Calculated properties

formula, space group, functional, result
Ca3PSb, "Pmm2, no. 25", SevenNet-l3i5 (machine-learned potential), unit-cell volume 174.1 Å³; number of formula units Z 1; volume per atom 34.81 Å³
CaCoAgSi2, "I-4m2, no. 119", GGA-PBEsol, unit-cell volume 165.1 Å³; number of atoms in the cell 10; volume per atom 16.51 Å³